Computed values

Crystal & Symmetry & Method & Result \\
\hline
Ti$_3$HfN$_2$ & Amm2 & PBEsol & cell volume 153.7 Å³; number of formula units Z 2 \\
MoCrN$_2$ & P4/mmm & PBEsol & unit cell volume (Z = 1) 37.13 Å³ \\
WN & P63mc & PBEsol & volume of the conventional unit cell (Z = 2) 46.27 Å³ \\
Na5Co2S5 & I4mm & r²SCAN & volume of the conventional unit cell 496.1 Å³; number of formula units Z 2 \\
Pb3Sn2STe4 & R3m & PET-OMat-S (machine-learned potential) & unit cell volume (hexagonal axes, 30 atoms) 983.8 Å³; volume per atom 32.79 Å³ \\
PtNi3 & R-3m & MEAM (force field) & volume of the unit cell (hexagonal axes) 146.7 Å³; number of formula units Z 3; volume per atom 12.22 Å³ \\
NbTiSr$_2$O$_6$ & C2/m & SevenNet-0 (machine-learned potential) & volume of the conventional unit cell (Z = 2) 258.1 Å³ \\
AlB$_5$N$_6$ & P$\bar{6}$2m & r2SCAN+D3(BJ) & unit cell volume 113.6 Å³; number of atoms in the cell 12 \\
NaKSO$_4$ & P3m1 & r²SCAN & volume of the unit cell 193.2 Å³; number of atoms in the cell 14; volume per atom 13.80 Å³ \\
delta′-strontium metasilicate & - & r²SCAN & unit-cell volume 546.0 Å³; number of atoms in the cell 40 \\
Ta3NbW2Zn2 & I4mm & r²SCAN & unit-cell volume 262.5 Å³; number of atoms in the cell 16; volume per atom 16.40 Å³ \\
LaPd3Pt2 & P6/mmm & PET-OMat-S (machine-learned potential) & volume of the unit cell (Z = 1) 113.5 Å³; volume per atom 18.91 Å³ \\